Simulation summary

| crystal | symmetry | case | method | remark | result |
|---|---|---|---|---|---|
| Rb2PtSe2 (rubidium platinum selenide) | Immm | (100) plane strained biaxially by +2.4% | B3LYP | - | calculated direct gap Eg,dir 2.863 eV; elastic strain energy 5.531 meV atom⁻¹; average in-plane stress (σxx + σyy)/2 (tensile > 0) 1.124 GPa |
| TiPt2S2Se4 | Cm | on the lattice of ZrPt2S2Se4 | optB88-vdW | - | calculated direct gap Eg,dir 0.538 eV |
| Ca2CrN3 (calcium chromium nitride) | P-1 | (100) surface, t_film = 4.7 Å | HISS | - | calculated direct gap Eg,dir 2.501 eV |
| LiYRhSb | F-43m | - | r2SCAN+rVV10 | - | calculated direct gap Eg,dir 1.196 eV |
| SrCaAgBi intermetallic | F-43m | constrained to the SrCaAgSb lattice | HLE17 | doubtful: the gap is so narrow that the bands may be crossed or inverted | calculated direct gap Eg,dir 0.205 eV |
| RbLiPbCl6 (rubidium lithium lead chloride) | P312 | (11-20) surface, t_film = 6.6 Å | HSEsol | - | calculated direct gap Eg,dir 3.063 eV |
| MgS (magnesium sulfide) | P3m1 | - | HSE06 | - | calculated direct gap Eg,dir 4.544 eV |
| SrSn2N2 (strontium tin nitride) | R-3m | - | r2SCAN+rVV10 | - | calculated direct gap Eg,dir 1.212 eV |
| BeZn3S2Se2 | Cmm2 | - | HSE06 | - | calculated direct gap Eg,dir 3.253 eV |
| SnGe3Se3Te | Cm | (010) surface, 4.1 Å film | HSE06 | - | calculated direct gap Eg,dir 1.509 eV |
| KAuS (potassium gold sulfide) | Cmcm | - | DD-RSH-CAM | - | calculated direct gap Eg,dir 4.099 eV |
| calcite-type InBO3 | - | -2% [1-100] uniaxial strain | r²SCAN | - | calculated direct gap Eg,dir 4.073 eV |